DFT results

Formula; Space group; Theory; Hole effective mass at 3° from the c* axis [m₀]; Hole effective mass along b [m₀]; mh at 3° to [100] [m₀]
guanine (C5H5N5O); P21/c; r2SCAN+rVV10; 1.8; 7.5; 11